First-principles data

With DFT (r2SCAN), we obtain for Zr2MnFe3 (space group #166) an imaginary dielectric function ε2 (interband only) at 0.5 eV of 40, an imaginary dielectric function ε2 (interband only) at 0.75 eV of 45, an imaginary dielectric function ε2 (interband only) at 1 eV of 46, an imaginary dielectric function ε2 (interband only) at 1.25 eV of 35, an imaginary dielectric function ε2 (interband only) at 1.5 eV of 35 and an imaginary dielectric function ε2 (interband only) at 2 eV of 28.
With TASK, we obtain for Ru3Ga (space group #139) (lattice fixed to that of Mn3Ga) a density of states N(E) averaged over approximately EF ± 0.2 eV of 1.296 states/eV per atom and an average vF of 3.257 10⁵ m/s.
With DFT (PBEsol), we obtain for Mn2Fe3Ga3 (space group #47) a 300 K current-weighted mean free path of conduction electrons of 10 nm and a conductivity spin polarization (σ_maj − σ_min)/(σ_maj + σ_min) of 75 %.
Calculations on K3Ta2BiO9 (space group P-3m1) with vdW-DF-C09 (remark: doubtful: it includes the strain energy of another functional's geometry) yield a formation energy per atom of -2.39 eV/atom.
With r²SCAN+rVV10, we obtain for PtV2Te3 (space group #11) a total magnetic moment per atom of 0.00 μ_B/atom.
With hybrid DFT (HSE06), we obtain for MnU4N8 (space group #139) a calculated smallest direct band-gap energy Eg,dir of 0.25 eV.
Calculations on TlPu2I6 (space group #162) with r²SCAN+rVV10 yield an n-type DOS effective mass of 10 m_e, an effective density of states in the conduction band at room temperature of 8.1e+20 cm⁻³, an energy distance to the next-lowest conduction band with the same spin orientation of 0.06 eV, an energy separation to the opposite-spin conduction band minimum of 1.44 eV, a density of states effective mass of holes of 13 m_e and a Nv at room temperature of 1.1e+21 cm⁻³.
Calculations on Sr2LaInSe5 (space group #36) with r²SCAN+rVV10 yield a me* of 0.27 m_e.